Computed values

formula & symmetry & case & method & atomic volume [Å3/atom] \\
\hline
Ti4Te5 & C2/m & no spin & r²SCAN+rVV10 & 23.7 \\